Computed values

Calculations on FeCoB2 [P1] with PET-OMat-S (machine-learned potential) yield a cell volume of 125.7 Å³ and a number of formula units Z of 4.

Calculations on silver(I) tricyanomethanide [P-1] with r2SCAN+D4 yield a conventional cell volume (16 atoms) of 238.4 Å³.